{"formula": "cubic AgAuCd₂", "sg": "Fm-3m, cubic", "xc": "r²SCAN", "states at the Fermi level per eV per atom of its element (Ag 4d)": 0.025, "states at the Fermi level per eV per atom of its element (Au 5d)": 0.046, "states at the Fermi level per eV per atom of its element (Cd 4d)": 0.005}
{"formula": "MgFeRh2", "sg": "Fm-3m", "xc": "r²SCAN", "states at the Fermi level per eV per atom of its element (Fe 3d)": 0.36, "states at the Fermi level per eV per atom of its element (Rh 4d)": 0.46}
{"formula": "Cu2NiSnSe4", "sg": "C2", "xc": "r²SCAN", "states at the Fermi level per eV per atom of its element (Cu 3d)": 0.052, "states at the Fermi level per eV per atom of its element (Ni 3d)": 0.39, "states at the Fermi level per eV per atom of its element (Sn 5s)": 0.014, "states at the Fermi level per eV per atom of its element (Sn 5p)": 0.032, "states at the Fermi level per eV per atom of its element (Se 4p)": 0.067}
{"formula": "Ni2Ta9Se6", "sg": "P-62m", "xc": "r²SCAN", "states at the Fermi level per eV per atom of its element (Ni 3d)": 0.58, "states at the Fermi level per eV per atom of its element (Ta 5d)": 0.51, "states at the Fermi level per eV per atom of its element (Se 4p)": 0.065}
{"formula": "rhombohedral Ga₁₅In₂Mg₂", "sg": "R-3m, rhombohedral", "xc": "r²SCAN", "states at the Fermi level per eV per atom of its element (In 5s)": 0.14, "states at the Fermi level per eV per atom of its element (In 5p)": 0.31, "states at the Fermi level per eV per atom of its element (Ga 4s)": 0.086, "states at the Fermi level per eV per atom of its element (Ga 4p)": 0.33}
{"formula": "Zr3Cu2Zn4", "sg": "Cccm", "xc": "r²SCAN", "states at the Fermi level per eV per atom of its element (Zr 4d)": 1.34, "states at the Fermi level per eV per atom of its element (Cu 3d)": 0.16, "states at the Fermi level per eV per atom of its element (Zn 3d)": 0.020}
{"formula": "Mn6Ga2C", "sg": "P4/mmm", "xc": "r²SCAN", "states at the Fermi level per eV per atom of its element (Mn 3d)": 0.56, "states at the Fermi level per eV per atom of its element (Ga 4s)": 0.033, "states at the Fermi level per eV per atom of its element (Ga 4p)": 0.22, "states at the Fermi level per eV per atom of its element (C 2p)": 0.20}
{"formula": "rhombohedral Au₂SbTe", "sg": "R3m, rhombohedral", "xc": "r²SCAN", "states at the Fermi level per eV per atom of its element (Au 5d)": 0.10, "states at the Fermi level per eV per atom of its element (Sb 5s)": 0.061, "states at the Fermi level per eV per atom of its element (Sb 5p)": 0.47, "states at the Fermi level per eV per atom of its element (Te 5s)": 0.029, "states at the Fermi level per eV per atom of its element (Te 5p)": 0.49}
{"formula": "tetragonal AuBa₂Pd", "sg": "P4/mmm, tetragonal", "xc": "r²SCAN", "states at the Fermi level per eV per atom of its element (Ba 5d)": 0.64, "states at the Fermi level per eV per atom of its element (Pd 4d)": 0.072, "states at the Fermi level per eV per atom of its element (Au 5d)": 0.036}
{"formula": "rhombohedral GaNi₂Sc₄Zn", "sg": "R-3m, rhombohedral", "xc": "r²SCAN", "states at the Fermi level per eV per atom of its element (Sc 3d)": 0.61, "states at the Fermi level per eV per atom of its element (Ni 3d)": 0.56, "states at the Fermi level per eV per atom of its element (Zn 3d)": 0.010, "states at the Fermi level per eV per atom of its element (Ga 4s)": 0.028, "states at the Fermi level per eV per atom of its element (Ga 4p)": 0.39}
{"formula": "monoclinic Hf₂N₄TiZr", "sg": "P2/m, monoclinic", "xc": "r²SCAN", "states at the Fermi level per eV per atom of its element (Hf 5d)": 0.33, "states at the Fermi level per eV per atom of its element (Zr 4d)": 0.49, "states at the Fermi level per eV per atom of its element (Ti 3d)": 1.17, "states at the Fermi level per eV per atom of its element (N 2p)": 0.10}
{"formula": "Rh3PdGa4", "sg": "Pmmm", "xc": "r²SCAN", "states at the Fermi level per eV per atom of its element (Rh 4d)": 0.80, "states at the Fermi level per eV per atom of its element (Pd 4d)": 0.34, "states at the Fermi level per eV per atom of its element (Ga 4s)": 0.090, "states at the Fermi level per eV per atom of its element (Ga 4p)": 0.26}
{"formula": "orthorhombic LuNiSn₄", "sg": "Cmmm, orthorhombic", "xc": "r²SCAN", "states at the Fermi level per eV per atom of its element (Lu 5d)": 0.44, "states at the Fermi level per eV per atom of its element (Lu 4f)": 0.002, "states at the Fermi level per eV per atom of its element (Ni 3d)": 0.40, "states at the Fermi level per eV per atom of its element (Sn 5s)": 0.054, "states at the Fermi level per eV per atom of its element (Sn 5p)": 0.27}
{"formula": "monoclinic As₄Ni₂Pd₂TiZr₂", "sg": "Pm, monoclinic", "xc": "r²SCAN", "states at the Fermi level per eV per atom of its element (Zr 4d)": 0.27, "states at the Fermi level per eV per atom of its element (Ti 3d)": 0.41, "states at the Fermi level per eV per atom of its element (Ni 3d)": 0.19, "states at the Fermi level per eV per atom of its element (Pd 4d)": 0.072, "states at the Fermi level per eV per atom of its element (As 4s)": 0.004, "states at the Fermi level per eV per atom of its element (As 4p)": 0.066}
{"formula": "hexagonal Fe₂LaNi₃", "sg": "P6/mmm, hexagonal", "xc": "r²SCAN", "states at the Fermi level per eV per atom of its element (La 5d)": 0.51, "states at the Fermi level per eV per atom of its element (La 4f)": 0.058, "states at the Fermi level per eV per atom of its element (Fe 3d)": 0.30, "states at the Fermi level per eV per atom of its element (Ni 3d)": 0.25}
{"formula": "tetragonal Al₃Au₄CaSr₂", "sg": "P-4m2, tetragonal", "xc": "r²SCAN", "states at the Fermi level per eV per atom of its element (Sr 4d)": 0.60, "states at the Fermi level per eV per atom of its element (Ca 3d)": 0.47, "states at the Fermi level per eV per atom of its element (Au 5d)": 0.088, "states at the Fermi level per eV per atom of its element (Al 3p)": 0.72}
{"formula": "rhombohedral Cs₂CuF₁₂Ni₃", "sg": "R-3m, rhombohedral", "xc": "r2SCAN+U", "states at the Fermi level per eV per atom of its element (Cu 3d)": 0.004, "states at the Fermi level per eV per atom of its element (Ni 3d)": 0.072, "states at the Fermi level per eV per atom of its element (F 2p)": 0.021}
{"formula": "orthorhombic Ge₂IrSc₃Y₃", "sg": "Amm2, orthorhombic", "xc": "r²SCAN", "states at the Fermi level per eV per atom of its element (Y 4d)": 0.47, "states at the Fermi level per eV per atom of its element (Sc 3d)": 0.65, "states at the Fermi level per eV per atom of its element (Ir 5d)": 0.13, "states at the Fermi level per eV per atom of its element (Ge 4s)": 0.006, "states at the Fermi level per eV per atom of its element (Ge 4p)": 0.14}
{"formula": "tetragonal CaGe₂Ru₂Sr", "sg": "P4mm, tetragonal", "xc": "r²SCAN", "states at the Fermi level per eV per atom of its element (Sr 4d)": 0.19, "states at the Fermi level per eV per atom of its element (Ca 3d)": 0.10, "states at the Fermi level per eV per atom of its element (Ru 4d)": 0.38, "states at the Fermi level per eV per atom of its element (Ge 4s)": 0.014, "states at the Fermi level per eV per atom of its element (Ge 4p)": 0.24}
{"formula": "tetragonal MoPt₂Rh", "sg": "I-4m2, tetragonal", "xc": "r²SCAN", "states at the Fermi level per eV per atom of its element (Mo 4d)": 1.38, "states at the Fermi level per eV per atom of its element (Rh 4d)": 0.86, "states at the Fermi level per eV per atom of its element (Pt 5d)": 0.57}
{"formula": "cubic Ca₅Ge₆Pd₆", "sg": "Im-3m, cubic", "xc": "r²SCAN", "states at the Fermi level per eV per atom of its element (Ca 3d)": 0.22, "states at the Fermi level per eV per atom of its element (Pd 4d)": 0.17, "states at the Fermi level per eV per atom of its element (Ge 4s)": 0.017, "states at the Fermi level per eV per atom of its element (Ge 4p)": 0.35}
{"formula": "orthorhombic Cu₂Ga", "sg": "Pnma, orthorhombic", "xc": "r²SCAN", "states at the Fermi level per eV per atom of its element (Cu 3d)": 0.083, "states at the Fermi level per eV per atom of its element (Ga 4s)": 0.068, "states at the Fermi level per eV per atom of its element (Ga 4p)": 0.35}
{"formula": "tetragonal AgAu₂GaTe₄", "sg": "I-42m, tetragonal", "xc": "r2SCAN+rVV10", "states at the Fermi level per eV per atom of its element (Ag 4d)": 0.20, "states at the Fermi level per eV per atom of its element (Au 5d)": 0.39, "states at the Fermi level per eV per atom of its element (Ga 4s)": 0.018, "states at the Fermi level per eV per atom of its element (Ga 4p)": 0.075, "states at the Fermi level per eV per atom of its element (Te 5s)": 0.010, "states at the Fermi level per eV per atom of its element (Te 5p)": 0.84}
{"formula": "ZrNiBi", "sg": "F-43m", "xc": "r²SCAN", "states at the Fermi level per eV per atom of its element (Zr 4d)": 1.10, "states at the Fermi level per eV per atom of its element (Ni 3d)": 0.48, "states at the Fermi level per eV per atom of its element (Bi 6s)": 0.043, "states at the Fermi level per eV per atom of its element (Bi 6p)": 0.18}